Y2RhIn8 (P4/mmm) was studied in r²SCAN, where its C11 equals 125 GPa, its C12 equals 41.7 GPa, its C13 equals 46.1 GPa, its C33 equals 119 GPa, its C44 equals 32.9 GPa and its C66 equals 32.9 GPa.